DFT results

* ordered Ba0.5Sr0.5TiO3 (R3m): rigid-ion Morse (force field) (remark: doubtful) cell volume (hexagonal axes, 30 atoms) 373.9 Å³
* Ni3Si2 (R-3m): r2SCAN+rVV10 cell volume (hexagonal axes) 356.7 Å³, number of formula units Z 6
* LiNb3O4 (P-4m2): r²SCAN cell volume 84.96 Å³, number of formula units Z 1
* Hf2MoPtSi2 (Pmc21): MACE-MPA-0 (machine-learned potential) cell volume 197.3 Å³, number of atoms in the cell 12, volume per atom 16.44 Å³
* V2TiZr2N5 (R3m): SG4 cell volume (hexagonal axes, 30 atoms) 297.9 Å³
* Cu2RuPtZn (C2): r²SCAN cell volume (Z = 4) 263.5 Å³
* TiWRuAl3 (Amm2): GAM cell volume (Z = 2) 176.2 Å³
* ZrMo2N (P4/nmm): r²SCAN cell volume (Z = 2) 112.0 Å³
* K2SbAs3Te2 (P-1): r2SCAN+rVV10 cell volume (16 atoms) 521.4 Å³
* MnGe2 (I4/mcm): r²SCAN (remark: doubtful) cell volume (Z = 4) 179.1 Å³
* NaCa6Ni3O12 (C2): r2SCAN+U cell volume 501.2 Å³, number of formula units Z 2
* MnHg3Se4 (P-43m): LDA cell volume (Z = 1) 212.5 Å³
* Y2RuZnC (P4/mmm): MACE-MPA-0 (machine-learned potential) cell volume (Z = 1) 97.13 Å³, volume per atom 19.43 Å³
* Na2Be4(B2O5)(BO3)2 (P1): rev-vdW-DF2 cell volume (168 atoms) 1626 Å³, volume per atom 9.680 Å³
* Li2Ga2SeTe3 (C2): PBE0+SOC cell volume 450.7 Å³, number of formula units Z 2
* MgCu2GeTe4 (I-4): PET-OMat-S (machine-learned potential) cell volume 467.3 Å³, number of atoms in the cell 16, volume per atom 29.21 Å³